DFT results

crystal, space group, functional, calculated energy gap [eV]
monoclinic K4OBr2, C2/m, r2SCAN, 1.98